Computed values

InCdPSe [R3m, rhombohedral] by DFT-PBEsol => wavenumber of the lowest-lying optical phonon at the Brillouin zone centre (negative if imaginary) 40.88 cm-1
Al<sub>4</sub>Ni<sub>2</sub>PtW [R3m, rhombohedral], +2.25% [11-20] uniaxial strain by PET-OMAD-S (machine-learned potential) => strain energy per atom 2.112 meV/atom, uniaxial normal stress (compression negative) 2.471 GPa
amorphous Zr63Si29Ti8 oxide by DFT (r2SCAN) (remark: a learned potential made the glass) => ε<sub>s</sub> 15.874
CsRb2GaO3 [C2/m] by DFT (r2SCAN) => 5p orbital population per Cs atom (occupied states) 5.9, centre of gravity of the occupied Cs 5p states with respect to the top of the valence band -7.67 eV, 4p orbital population per Rb atom (occupied states) 5.9, centre of gravity of the occupied Rb 4p states with respect to the top of the valence band -10.27 eV, 4s orbital population per Ga atom (occupied states) 0.6, centre of gravity of the occupied Ga 4s states with respect to the top of the valence band -5.31 eV
ordered In<sub>0.5</sub>Ga<sub>0.5</sub>Se [Fd-3m, cubic] by rSCAN (remark: doubtful: it includes the strain energy of another functional's geometry) => formation energy from the elements -0.47 eV/atom
V<sub>2</sub>FeCuO<sub>7</sub> [C2, monoclinic] by r2SCAN+U => C11 120 GPa, C12 91.9 GPa, C13 105 GPa, C22 149 GPa, C23 96.3 GPa, C33 205 GPa
BiZnCs [P6<sub>3</sub>/mmc, hexagonal] by r2SCAN+rVV10 => crystallographic density D<sub>x</sub> 5.90 g/cm3, formation energy with respect to competing phases -20 meV/atom, cohesive energy of the solid 2.05 eV/atom, D(E<sub>F</sub>) 0.02 per eV per atom
Pb<sub>2</sub>Na<sub>7</sub>KO<sub>7</sub> [P2<sub>1</sub>/c, monoclinic] by r2SCAN shifted to the HSE06 gap => long-wavelength refractive index 1.89, ε<sub>inf</sub> 3.56, n(589 nm) 1.99, birefringence in the long-wavelength limit 0.044, optical birefringence at 589 nm 0.018, lowest photon energy with direct absorption coefficient α<sub>dir</sub> ≥ 1 μm⁻¹ 1.88 eV